Formula & Symmetry & Theory & Result \\
\hline
YScAl2O6 & I-42m & r2SCAN meta-GGA & volume of the conventional unit cell (Z = 2) 193.7 Å³; volume per atom 9.686 Å³ \\
FeNi$_{14}$As & P4/mmm & r2SCAN meta-GGA & volume of the conventional unit cell (16 atoms) 172.5 Å³; volume per atom 10.78 Å³ \\